Calculations on CoV2C (R3m, No. 160) with DFT-r2SCAN yield a density of states N(E) averaged over approximately EF ± 0.2 eV of 0.743 states/eV per atom, an average vF of 1.950 10⁵ m/s, a degree of spin polarisation around EF of -16.69 % and a maximum local spin moment of 1.558 Bohr magnetons.

Calculations on AlRhZr (P-62m, No. 189) with DFT-PBEsol yield a density of states N(E) averaged over approximately EF ± 0.2 eV of 0.611 states/eV per atom.

Calculations on Sn2Al3IrScY2 (Amm2, No. 38) with DFT-HSE06 yield a density of states N(E) averaged over approximately EF ± 0.2 eV of 0.213 states/eV per atom.

With LAK, we obtain for Al3GaN3Sb (P3m1, No. 156) a density of states N(E) averaged over approximately EF ± 0.2 eV of 0.123 states/eV per atom.

With DFT-HSE06, we obtain for Cu2LaSi (R-3m, No. 166) (on the lattice of LaNi2Si) a density of states N(E) averaged over approximately EF ± 0.2 eV of 0.482 states/eV per atom and an average vF of 5.595 10⁵ m/s.

Calculations on the (100) surface of Sn2Ge3C (Imm2) (9.7 Å film) with PBEsol+D3 yield a density of states N(E) averaged over approximately EF ± 0.2 eV of 0.264 states/eV per atom.

With BLYP, we obtain for a (110) film of AlPt2Co3 (about 8 Å thick ({110} on the underlying tetragonal axes), with Cu for the outermost Al) a density of states N(E) averaged over approximately EF ± 0.2 eV of 1.347 states/eV per atom, a degree of spin polarisation around EF of -62.92 % and a maximum local spin moment of 1.926 Bohr magnetons.

With DFT-PBEsol, we obtain for ZrY3N4 (Cmmm, No. 65) a density of states N(E) averaged over approximately EF ± 0.2 eV of 0.145 states/eV per atom.